Calculated properties

* BaMg2Bi2 [P-3m1, no. 164], temperature: 300, mass of: Ba, mass: 40.1: Boltzmann equation in r2SCAN+rVV10, with Ba's mass set to 40.1 coherence fraction κC/(κP + κC) at 300 K from r2SCAN BTE calculations with one element's mass modified 1.00 %, four-phonon scattering fraction for heat-carrying modes at 300 K from the Boltzmann transport equation with r2SCAN and an altered atomic mass for one element 9.0 %, κ-weighted median phonon MFP at 300 K with mass substitution on one element (Boltzmann transport, r2SCAN meta-GGA) 60.7 nm, a-axis lattice thermal conductivity κ_lat at 300 K with mass substitution on one element (r2SCAN, phonon BTE) 5.90 W/m·K, b-axis lattice thermal conductivity at 300 K (BTE, r2SCAN) with the atomic mass of one element changed 5.90 W/m·K, κph ∥ c (300 K, phonon BTE, DFT-r2SCAN, modified mass for one element) 5.00 W/m·K